DFT results

[r2SCAN+U] K2CoZrO4 (space group I-4): net magnetisation per formula unit = 0.00 μ_B
[r²SCAN] Li2InAl (space group No. 216): net magnetisation = 0.00 μB per formula unit
[GGA-PBE] ScTaC2 (space group No. 141): total spin moment = 0.00 μB per formula unit
[r²SCAN] NaSr2 (space group No. 139): total magnetic moment = 0.00 μB per formula unit
[GGA-PBEsol] CrPt12Zn3 (space group No. 123) (remark: another spin order may be lower): net moment = 1.97 μB/formula unit
[r2SCAN+rVV10] InAlSn3N4 (space group R3m): net moment = 0.00 μB/formula unit
[r2SCAN+rVV10] Hf2AlC MAX phase: magnetic moment per formula unit = 0.00 μB
[r2SCAN+U] CaV3O8 (space group No. 12): net magnetisation per formula unit = 1.00 μ_B
[r²SCAN] La5SiTe4 (space group No. 87): magnetic moment = 0.00 μB/formula unit
[HSE] FeSbO4 (space group No. 109): magnetic moment = 0.00 μB/formula unit
[HSE] UPt2P2 (space group P4/nmm) (remark: another spin order may be lower): total spin moment = 2.35 μB/formula unit
[r²SCAN] La2Fe2GaGe3 (space group No. 1): total magnetic moment = 0.00 μB/formula unit
[r²SCAN] Be8GeSi2As2Se7 (space group No. 31): net magnetisation = 0.00 μB per formula unit
[r2SCAN+rVV10] AlNbMoO7 (space group No. 76): magnetic moment = 0.00 μB per formula unit
[optB86b-vdW] Al3PS3 (space group No. 8): net magnetic moment = 0.00 μB/formula unit
[r²SCAN] Ir4Au5Ni (space group No. 123) (remark: another spin order may be lower): total magnetic moment = 4.51 μB per formula unit
[r2SCAN+rVV10] PtPI (space group No. 216): net moment per formula unit = 0.00 μB
[AM05] Mn3Fe3Sn2 (space group P-6m2) (remark: another spin order may be lower): magnetic moment = 12.32 μB per formula unit
[r2SCAN+rVV10] CdAl3SnAs5 (space group No. 21): total spin moment per formula unit = 0.00 μB
[HISS] CdCo2AsP (space group No. 107) (remark: another spin order may be lower): net moment = 1.58 μB/formula unit
[r²SCAN] SrSc2TiS6 (space group P-3m1): net magnetic moment = 0.00 μB/formula unit
[r2SCAN+U] MgCr2Ge4O12 (space group No. 5): net magnetisation = 6.00 μB per formula unit
[r²SCAN] CsCl-type MnRh (remark: other calculations of this phase find no net moment): total magnetic moment = 4.17 μB/formula unit
[PBEsol+SOC] ErZn5 (space group No. 191) (remark: another spin order may be lower): total magnetic moment = 2.34 μB per formula unit